Calculated properties

(001) Ni₄Rh₅ surface (I4/mmm), 7.3 Å slab by PBEsol+DMFT -> electronic heat capacity coefficient γ 85.410 mJ/(mol K²)
TiNb2Mo (Fm-3m), (110) surface, 4.5 Å film by PBEsol+DMFT -> electronic heat capacity coefficient γ 15.340 mJ/(mol K²)
Ni₁₃Ti₃ (P6̄m2) by PBEsol+DMFT -> electronic heat capacity coefficient γ 74.96 mJ/(mol K²)
Cu₂Li₃O₄ (C2/m) by PBEsol+DMFT -> electronic heat capacity coefficient γ 29.943 mJ/(mol K²)
PdCoAs (P4/nmm) by PBEsol+DMFT -> electronic heat capacity coefficient γ 1.728 mJ/(mol K²)
Ni₂LaMgAs₂ (P3̄m1) by PBEsol+DMFT -> electronic heat capacity coefficient γ 8.490 mJ/(mol K²)
(110) SnNiSc surface (F4̄3m), 6.5 Å slab by PBEsol+DMFT -> electronic heat capacity coefficient γ 8.079 mJ/(mol K²)
CoAgSn6 (R-3) by PBEsol+DMFT -> electronic heat capacity coefficient γ 10.056 mJ/(mol K²)